First-principles data

HfAl4C5 (space group R-3m, #166) was studied in SevenNet-l3i5 (machine-learned potential), where its volume of the conventional unit cell (hexagonal axes) equals 308.9 Å³, its number of atoms in the cell equals 30 and its volume per atom equals 10.30 Å³.